Calculated properties

We ran r2SCAN on Ga2InAuBa in Imm2 and found that its R at λ = 450 nm is 53 %, its R at λ = 550 nm is 55 %, its R at λ = 633 nm is 60 % and its R at λ = 650 nm is 60 %. When Pd3Zr3Mg2 in P63/mcm is calculated with r2SCAN, the R at λ = 450 nm is 54 %, the R at λ = 550 nm is 56 %, the R at λ = 633 nm is 60 % and the R at λ = 650 nm is 61 %.